Simulation summary

r2SCAN+rVV10 run on MnGaAlSe4 (space group I-4, no. 82) finished: number of 4p electrons per selenium atom in filled states = 4.7, Se 4p-band center vs. VBM (occupied states) = -2.34 eV
DFT (r2SCAN) run on RaPdF6 (space group R-3m, no. 166) finished: energy above the hull (EAH) = 0.0 meV per atom, cohesive energy of the solid = 3.95 eV atom⁻¹, mass density = 6.06 g/cc, spin-orbit-corrected formation energy per atom = -2.596 eV atom⁻¹
r2SCAN shifted to the HSE06 gap run on Na2MnSe3 (space group C2/m) finished: index of refraction for b-polarized light (589 nm) = 2.44, refractive index for 589 nm light polarised parallel to the a-axis = 2.55, refractive index at 589 nm normal to the ab plane = 2.78
DFT (r2SCAN) run on Pd12Sn3Sb (space group P4/mmm, no. 123) finished: ħω_p = 2.60 eV, √⟨v_F²⟩ = 4.49 ×10⁵ m/s, ρ·λ = 34.3 ×10⁻¹⁶ Ω m², ω_p,min = 2.13 eV, plasma frequency along the direction where it is highest = 2.80 eV, resistivity–mean free path product along the best axis = 29.1 ×10⁻¹⁶ Ω m²
DFT (r2SCAN) run on MnNi15Sn4 (space group P4/mmm, no. 123) finished: closest Mn–Ni contact distance = 2.50 angstrom, nearest-neighbour Ni–Ni distance = 2.50 angstrom, closest Ni–Sn contact distance = 2.60 angstrom
HSE06 + spin-orbit coupling run on ScCu4In (space group F-43m, no. 216) finished: Seebeck coefficient at zero doping and T = 300 K = 20 μV K⁻¹, Seebeck coefficient at zero doping and T = 600 K = 29 μV K⁻¹, Seebeck coefficient at zero doping and T = 900 K = 33 μV K⁻¹
r2SCAN, for the best-conducting or the mean polarisation run on Zr2Fe3Ge (space group P63/mmc) (remark: above a zero of ε1 at 0.39 eV that is too damped to count) finished: first plasmon energy E_p (best-conducting or mean polarisation) = 18.02 eV
DFT (r2SCAN) run on Mg6RhZn (space group I4/mmm) finished: V_zz at the Rh nucleus = -2.39 ×10²¹ V/m², quadrupole asymmetry parameter for rhodium = 0.00, V_zz at the Zn nucleus = 2.76 ×10²¹ V/m², quadrupole asymmetry parameter for zinc = 0.00, Zn NQCC (absolute value) = 8.13 MHz, highest pure quadrupole resonance frequency of zinc = 2.44 MHz
DFT (r2SCAN) run on γ-dipotassium carbonate finished: number of 3p electrons per potassium atom in filled states = 6.0, K 3p-band center vs. VBM (occupied states) = -12.27 eV, number of 2p electrons per carbon atom in filled states = 1.4, C 2p-band center vs. VBM (occupied states) = -5.71 eV, number of 2p electrons per oxygen atom in filled states = 4.8, O 2p-band center vs. VBM (occupied states) = -2.81 eV
r2SCAN+rVV10 with HSE06 band edges run on WSeS/MoTe2 heterobilayer finished: CBO (WSeS − MoTe2) = -0.246 eV
DFT (r2SCAN) run on SrSc2Pt2 (space group I4/mmm, no. 139) finished: L* = 76, a* (CIELAB colour) = 2, b* value = 18, colour coordinate C* (CIELAB) = 18
r2SCAN+rVV10 run on C20H20N4 (space group P-1, no. 2) finished: Bader partial charge averaged over C sites = 0.19 e, Bader partial charge averaged over H sites = 0.04 e, Bader partial charge averaged over N sites = -1.18 e
DFT (r2SCAN) run on Sc2AuZn (100) surface (space group P4/mmm, no. 123), outermost layer ScZn, subsurface ScAu and, on the other side, outermost layer ScAu, subsurface ScZn finished: averaged surface energy E_surf = 1.37 J m-2, mean direction-averaged surface stress (tensile positive) = 1.5 N/m
hybrid DFT (HSE06) run on KNa3Cr4Te8 (space group R-3m, no. 166) finished: theoretical bandgap = 0.32 eV
DFT (r2SCAN) run on Y2Ni2Ga3 (space group C2/m, no. 12) finished: C44 = 71.3 GPa, C55 = 52.5 GPa, C66 = 39.0 GPa, C15 = 1.5 GPa, C25 = -12.9 GPa, C35 = 22.3 GPa
hybrid DFT (HSE06) run on TiN(111)/4H-SiC(0001) interface with As substituted for Si, impurity sheet density 3.05×10¹⁴ cm⁻² (remark: a lone dopant may differ; an idealized interface; the same calculation in r2SCAN failed its lab check on Si and Ge) finished: E(X_Si, interior of 4H-SiC) − E(X, main interface site) = 0.74 eV, E(Si site, 3rd atomic layer of 4H-SiC) − E(main interface site) = 0.10 eV, relative energy of the substitutional impurity on the Si site in the 1st atomic layer of 4H-SiC (main interface site = 0) = 0.00 eV
PET-OMat-S (machine-learned potential) run on HfTiGe (space group Ima2, no. 46) finished: ΔH_f = -0.58 eV atom⁻¹
DFT (r2SCAN) run on C17H13N3O (space group P-1, no. 2) finished: band gap E_g neglecting spin-orbit coupling (r2SCAN) = 2.35 eV
r2SCAN with HSE06 band edges run on ZnSc2S4 (space group Fd-3m), Zn vacancy, in the growth that favours it most finished: energy of formation for net charge +4 with the electron chemical potential at the VBM = 1.70 eV, energy of formation for net charge +3 with the electron chemical potential at the VBM = 1.61 eV, energy of formation for net charge +2 with the electron chemical potential at the VBM = 1.46 eV, energy of formation for net charge +1 with the electron chemical potential at the VBM = 2.55 eV, energy of formation for net charge -2 with the electron chemical potential at the VBM = 3.06 eV
hybrid DFT (HSE06) run on amorphous Al2HfO5, substitutional calcium on the hafnium site, arithmetic mean over sites (remark: this method failed its lab check; a learned potential made the glass) finished: (0/-) level relative to the valence band maximum = 1.91 eV, (0/-) level's depth below the conduction band minimum = 3.82 eV, (-/2-) level relative to the valence band maximum = 1.31 eV, (-/2-) level's depth below the conduction band minimum = 4.42 eV, (0/2-) level relative to the valence band maximum = 1.61 eV, (0/2-) level's depth below the conduction band minimum = 4.12 eV
DFT (r2SCAN) run on Sr2Ir5B4 (space group Fmmm) (remark: metallic, and in good metals electrons carry most of the heat) finished: Pugh's ductility index (B/G) = 1.79, longitudinal acoustic velocity = 5.23 km/s, sound velocity v_T (shear mode) = 2.96 km/s, mean sound velocity v_m = 3.29 km/s, Debye temperature = 402 K, amorphous limit of the lattice thermal conductivity = 1.0 W/(m·K)
r2SCAN+rVV10 run on CsTaSiSe5 (space group P-1, no. 2) finished: energy above the hull (EAH) = 0.0 meV per atom, cohesive energy of the solid = 4.37 eV atom⁻¹, mass density = 5.37 g/cc, spin-orbit-corrected formation energy per atom = -0.937 eV atom⁻¹
DFT (r2SCAN) run on Ta3Ir4Al (space group P4/mmm, no. 123) finished: DOS at E_F = 0.57 per eV per atom
vdW-DF-cx run on Si3GeC6 (space group Cm, no. 8) (remark: doubtful: it includes the strain energy of another functional's geometry) finished: alloy formation enthalpy from the C2/m parent compounds Si2C3 and Ge2C3 = 3.161 meV per atom
r2SCAN+rVV10 run on RhSb3S8 (space group R-3m), at 600 K (remark: metallic, and in good metals electrons carry most of the heat; the lattice part leaves out scattering by electrons, so may be too high) finished: κ_L along a = 3.9 W/(m·K), κ_lat (b axis) = 3.9 W/(m·K), κ_lat (c axis) = 0.89 W/(m·K)
DFT (r2SCAN) run on GdB6 in contact with c-BN (001) finished: specific interfacial energy = 3.63 J m-2
DFT (r2SCAN) run on AgSn12Si16P3 (space group P1, no. 1) finished: ΔH_f = 0.14 eV atom⁻¹
a dielectric-dependent hybrid + spin-orbit coupling run on Ba0.5Pb0.5Hf0.75Sn0.25O3/Sr0.5Ca0.5ZrO3 on Ba0.5Pb0.5Hf0.75Sn0.25O3(001) finished: VBO (Ba0.5Pb0.5Hf0.75Sn0.25O3 − Sr0.5Ca0.5ZrO3) = 0.646 eV, theoretical bandgap of Ba0.5Pb0.5Hf0.75Sn0.25O3 = 4.521 eV, theoretical bandgap of Sr0.5Ca0.5ZrO3 = 5.932 eV
r2SCAN+rVV10 run on La6RuBi2 (space group P-62m, no. 189) finished: total spin moment (SOC included) = 2.17 μB per formula unit
hybrid DFT (HSE06) run on orthorhombic barium diphosphate (101) surface, outermost layer Ba, subsurface BaO2 and PO3, from the bulk band edges finished: surface ionization potential = 5.16 eV
DFT (r2SCAN) run on Co2Ni5Pt2 (space group C2/m, no. 12) finished: magnetization = 0.94 T, electron spin polarisation at ε_F = -71 %
SevenNet-l3i5 (machine-learned potential) run on Re3Pt (space group Pm-3m, no. 221) finished: ΔH_f = -0.03 eV atom⁻¹